DFT results

[DFT (r2SCAN)] ordered W0.25Mo0.75Se2 (P-6m2, no. 187): CBM shift per unit temperature at 300 K excluding lattice expansion = -0.17 meV/K, CBM ZPR (fixed lattice) = -26 meV, CB edge energy shift ΔE_c at 300 K excluding lattice expansion = -60 meV
[DFT (PBEsol)] Ti5VC3 (P31m, no. 157): lowest Γ-point phonon frequency excluding acoustic modes (imaginary reported as negative) = 210.7 1/cm
[r2SCAN+rVV10 shifted to the HSE06 gap] K2DyTmTe4 (P2/m, no. 10) (remark: 4f levels left out): calculated blueshift of the absorption onset from the bandgap = 1.00 eV, energy at which direct absorption first reaches 10 per micrometre = 2.99 eV, absorption coefficient at 589 nm from direct transitions = 0.020 per μm, theoretical maximum power conversion efficiency of a 0.5 μm thick solar cell from direct absorption = 4.4 %
[strained cells' stresses (r2SCAN+rVV10)] Ca3SnSe4 (P4/mmm, no. 123): P-wave modulus M as provided to AMSET = 99 GPa